Computed values

HSE06+D3(BJ) predicts that CuC<sub>2</sub>N<sub>2</sub>Se<sub>2</sub> (P-1, #2) (remark: another spin order may be lower) has a net moment of 1.00 μB/formula unit. DFT (r2SCAN) gives PdFe<sub>2</sub> (Fd-3m, #227) a magnetic moment per formula unit of 5.96 μB. r2SCAN+rVV10 gives Mg<sub>3</sub>Sb<sub>2</sub>As<sub>2</sub>O<sub>6</sub>F<sub>6</sub> (Fmm2, #42) a magnetic moment of 0.00 μB/formula unit. DFT (r2SCAN) gives HfMnGa2 (Pnma) a magnetic moment of 1.0 μB per formula unit.